r²SCAN gives Pd2CuBaF8 (P-1) an elastic constant C44 of 17.9 GPa, an elastic constant C55 of 24.1 GPa, an elastic constant C66 of 37.7 GPa, an elastic constant C14 of -4.6 GPa, an elastic constant C15 of -21.5 GPa and an elastic constant C16 of -12.1 GPa.

r²SCAN predicts that PdVZr2N (P4/mmm) has an elastic constant C11 of 345 GPa, an elastic constant C12 of 94.4 GPa, an elastic constant C13 of 91.6 GPa, an elastic constant C33 of 334 GPa, an elastic constant C44 of 65.3 GPa and an elastic constant C66 of 92.7 GPa.

r²SCAN gives Co4Mn3V (I4/mmm) an elastic constant C11 of 352 GPa, an elastic constant C12 of 62.1 GPa, an elastic constant C13 of 122 GPa, an elastic constant C33 of 285 GPa, an elastic constant C44 of 145 GPa and an elastic constant C66 of 82.9 GPa.

r²SCAN gives ScKHBP2O9 (P-1) an elastic constant C44 of 43.3 GPa, an elastic constant C55 of 37.0 GPa, an elastic constant C66 of 45.0 GPa, an elastic constant C14 of -12.8 GPa, an elastic constant C15 of 2.3 GPa and an elastic constant C16 of -1.4 GPa.

r²SCAN predicts that Cu2La2GeSi (P-6m2) has an elastic constant C11 of 165 GPa, an elastic constant C12 of 44.7 GPa, an elastic constant C13 of 61.1 GPa, an elastic constant C33 of 109 GPa and an elastic constant C44 of 48.2 GPa.

r²SCAN gives Mg3Ca4H14 (P-62m) an elastic constant C11 of 93.3 GPa, an elastic constant C12 of 24.3 GPa, an elastic constant C13 of 32.2 GPa, an elastic constant C33 of 86.8 GPa and an elastic constant C44 of 40.6 GPa.

r²SCAN predicts that Rh4MgCa (F-43m) has an elastic constant C11 of 197 GPa, an elastic constant C12 of 126 GPa and an elastic constant C44 of 68.3 GPa.

r²SCAN predicts that Ag2CoLa3 (Cmmm) has an elastic constant C44 of 16.4 GPa, an elastic constant C55 of 16.8 GPa and an elastic constant C66 of 18.4 GPa.

r²SCAN predicts that Au3K2 (Immm) has an elastic constant C44 of 12.1 GPa, an elastic constant C55 of 6.7 GPa and an elastic constant C66 of 25.4 GPa.

r2SCAN+U predicts that MnLaF7 (P21/c) has an elastic constant C11 of 98.8 GPa, an elastic constant C12 of 27.6 GPa, an elastic constant C13 of 44.3 GPa, an elastic constant C22 of 43.0 GPa, an elastic constant C23 of 30.7 GPa and an elastic constant C33 of 80.0 GPa.

r2SCAN+rVV10 predicts that BAsSe4 (I-4) has an elastic constant C11 of 56.5 GPa, an elastic constant C12 of 1.4 GPa, an elastic constant C13 of 29.9 GPa, an elastic constant C33 of 51.7 GPa, an elastic constant C44 of 33.0 GPa and an elastic constant C66 of 13.7 GPa.

r²SCAN predicts that PtCa2Si2 (C2/m) has an elastic constant C44 of 49.8 GPa, an elastic constant C55 of 39.8 GPa, an elastic constant C66 of 46.7 GPa, an elastic constant C15 of -15.5 GPa, an elastic constant C25 of 2.2 GPa and an elastic constant C35 of 0.1 GPa.

r²SCAN predicts that Cu2CdSiS4 (I-42m) has an elastic constant C11 of 112 GPa, an elastic constant C12 of 73.3 GPa, an elastic constant C13 of 66.8 GPa, an elastic constant C33 of 99.6 GPa, an elastic constant C44 of 41.8 GPa and an elastic constant C66 of 44.9 GPa.

r²SCAN gives ScCa2F7 (P21/c) an elastic constant C44 of 40.5 GPa, an elastic constant C55 of 42.5 GPa, an elastic constant C66 of 46.5 GPa, an elastic constant C15 of -6.1 GPa, an elastic constant C25 of -1.3 GPa and an elastic constant C35 of -2.6 GPa.

r²SCAN predicts that Sn3Mg6Ca2 (P-62m) has an elastic constant C11 of 72.7 GPa, an elastic constant C12 of 31.4 GPa, an elastic constant C13 of 13.8 GPa, an elastic constant C33 of 85.1 GPa and an elastic constant C44 of 15.4 GPa.

r²SCAN predicts that AgGeBO4 (I-4) has an elastic constant C11 of 200 GPa, an elastic constant C12 of 81.3 GPa, an elastic constant C13 of 103 GPa, an elastic constant C33 of 162 GPa, an elastic constant C44 of 34.3 GPa and an elastic constant C66 of 49.3 GPa.